When triclinic copper(II) tungstate (uniaxial [001] strain of +3%) is calculated with r2SCAN, the longest distance from Cu to its first shell of neighbours is 2.007 Å and the mean transverse strain is -0.566 %.
We ran r2SCAN on CuAgPdO4 [Imma] ((001) in-plane biaxial strain of -0.5%) and found that its longest distance from Cu to its first shell of neighbours is 1.912 Å and its strain normal to the (001) plane is 0.636 %.